First-principles data

* orthorhombic silver zinc indium selenide (AgZnInSe3) (space group C2221, No. 20): r2SCAN+rVV10 highest vibration at Γ, without the longitudinal shift 224 cm⁻¹, frequency of the strongest infrared line 199 cm⁻¹, share of the strongest infrared line in the strength of all 15 %, strength of the strongest infrared line 145 km/mol per formula unit, strength per volume of all the infrared lines 6.14 km/mol per Å³